Crystal, Space group, Theory, Remark, Result
ZrSn2Se4, Pbam, r2SCAN+rVV10, -, elastic stiffness C44 17.8 GPa; elastic stiffness C55 6.9 GPa; elastic stiffness C66 19.9 GPa
CaIr4Zn8, I4/mmm, r²SCAN, -, elastic stiffness C11 244 GPa; elastic stiffness C12 39.6 GPa; elastic stiffness C13 92.3 GPa; elastic stiffness C33 286 GPa; elastic stiffness C44 68.6 GPa; elastic stiffness C66 25.1 GPa
Co2SeS, P2, r2SCAN+rVV10, -, elastic stiffness C46 -3.3 GPa
chalcopyrite ZnGeSb2, I-42d, r2SCAN+rVV10, -, elastic stiffness C11 84.7 GPa; elastic stiffness C12 40.8 GPa; elastic stiffness C13 40.8 GPa; elastic stiffness C33 84.8 GPa; elastic stiffness C44 41.6 GPa; elastic stiffness C66 41.5 GPa
C20H10CoN12, P-1, r2SCAN+rVV10, -, elastic stiffness C11 32.5 GPa; elastic stiffness C12 8.9 GPa; elastic stiffness C13 9.4 GPa; elastic stiffness C22 29.2 GPa; elastic stiffness C23 12.3 GPa; elastic stiffness C33 27.5 GPa
Y2MgSnC, P4/mmm, r²SCAN, -, elastic stiffness C11 191 GPa; elastic stiffness C12 26.3 GPa; elastic stiffness C13 43.1 GPa; elastic stiffness C33 155 GPa; elastic stiffness C44 73.8 GPa; elastic stiffness C66 64.5 GPa
CrNi5P, P4/mmm, r²SCAN, -, elastic stiffness C11 279 GPa; elastic stiffness C12 179 GPa; elastic stiffness C13 147 GPa; elastic stiffness C33 291 GPa; elastic stiffness C44 98.4 GPa; elastic stiffness C66 108 GPa
zinc-blende ZnPo, -, r2SCAN+rVV10, -, elastic stiffness C11 61.3 GPa; elastic stiffness C12 36.3 GPa; elastic stiffness C44 27.0 GPa
Na2Sm2Ti3O10, I4/mmm, r²SCAN, -, elastic stiffness C11 296 GPa; elastic stiffness C12 63.5 GPa; elastic stiffness C13 88.8 GPa; elastic stiffness C33 182 GPa; elastic stiffness C44 44.7 GPa; elastic stiffness C66 88.8 GPa
Sc5P2, P-1, r²SCAN, -, elastic stiffness C44 68.9 GPa; elastic stiffness C55 24.4 GPa; elastic stiffness C66 57.3 GPa; elastic stiffness C14 -2.1 GPa; elastic stiffness C15 8.4 GPa; elastic stiffness C16 -6.5 GPa
RhCu4Zn, C2/m, r²SCAN, -, elastic stiffness C44 86.4 GPa; elastic stiffness C55 51.0 GPa; elastic stiffness C66 86.5 GPa; elastic stiffness C15 36.1 GPa; elastic stiffness C25 -7.0 GPa; elastic stiffness C35 -33.5 GPa
Ca2PtGa3, P63/mmc, r²SCAN, -, elastic stiffness C11 136 GPa; elastic stiffness C12 41.5 GPa; elastic stiffness C13 49.4 GPa; elastic stiffness C33 176 GPa; elastic stiffness C44 57.7 GPa
Ca2Zn3AlGe4, P-4m2, r²SCAN, -, elastic stiffness C11 89.4 GPa; elastic stiffness C12 71.3 GPa; elastic stiffness C13 35.9 GPa; elastic stiffness C33 146 GPa; elastic stiffness C44 39.6 GPa; elastic stiffness C66 21.4 GPa
Bi2Sn3S8, C2/m, r2SCAN+rVV10, -, elastic stiffness C44 16.6 GPa; elastic stiffness C55 22.1 GPa; elastic stiffness C66 3.0 GPa; elastic stiffness C15 7.4 GPa; elastic stiffness C25 3.2 GPa; elastic stiffness C35 18.3 GPa
Ni3Sb2Se2, C2/m, r²SCAN, -, elastic stiffness C46 1.1 GPa
Zr5N6, C2/m, r²SCAN, -, elastic stiffness C44 139 GPa; elastic stiffness C55 159 GPa; elastic stiffness C66 147 GPa; elastic stiffness C15 -4.3 GPa; elastic stiffness C25 12.7 GPa; elastic stiffness C35 1.5 GPa
CaFe2Al2C, P4/mmm, r²SCAN, -, elastic stiffness C11 241 GPa; elastic stiffness C12 46.5 GPa; elastic stiffness C13 49.3 GPa; elastic stiffness C33 153 GPa; elastic stiffness C44 84.1 GPa; elastic stiffness C66 72.2 GPa
BaCoTaO5, C2/c, r2SCAN+U, elastically unstable, elastic stiffness C46 22.6 GPa
DyPd2Si2, I4/mmm, r²SCAN, -, elastic stiffness C11 215 GPa; elastic stiffness C12 77.4 GPa; elastic stiffness C13 123 GPa; elastic stiffness C33 233 GPa; elastic stiffness C44 71.4 GPa; elastic stiffness C66 47.4 GPa
Zr5Rh, C2/m, r²SCAN, -, elastic stiffness C11 184 GPa; elastic stiffness C12 81.7 GPa; elastic stiffness C13 65.2 GPa; elastic stiffness C22 166 GPa; elastic stiffness C23 71.2 GPa; elastic stiffness C33 144 GPa
Ba2Ag3Ga5, P-4m2, r²SCAN, -, elastic stiffness C11 75.6 GPa; elastic stiffness C12 37.8 GPa; elastic stiffness C13 46.4 GPa; elastic stiffness C33 81.5 GPa; elastic stiffness C44 19.1 GPa; elastic stiffness C66 20.2 GPa
La6Mg23Se, Fm-3m, r²SCAN, -, elastic stiffness C11 61.2 GPa; elastic stiffness C12 30.7 GPa; elastic stiffness C44 32.3 GPa
TaV4Mo5, P4/mmm, r²SCAN, -, elastic stiffness C11 392 GPa; elastic stiffness C12 157 GPa; elastic stiffness C13 159 GPa; elastic stiffness C33 402 GPa; elastic stiffness C44 40.6 GPa; elastic stiffness C66 41.5 GPa
MgAl2Te4, I-42m, r2SCAN+rVV10 and r2SCAN, -, elastic stiffness C11 52.2 GPa; elastic stiffness C12 37.6 GPa; elastic stiffness C13 22.2 GPa; elastic stiffness C33 43.0 GPa; elastic stiffness C44 19.5 GPa; elastic stiffness C66 33.7 GPa